DFT results

DFT-r2SCAN run on tetragonal ZnRh₂V (space group P4/mmm, no. 123) finished: V 3d orbital occupancy per atom = 3.7, centre of gravity of the occupied V 3d states with respect to the Fermi energy = -2.68 eV, Rh 4d orbital occupancy per atom = 8.5, centre of gravity of the occupied Rh 4d states with respect to the Fermi energy = -3.14 eV, Zn 3d orbital occupancy per atom = 10, centre of gravity of the occupied Zn 3d states with respect to the Fermi energy = -7.38 eV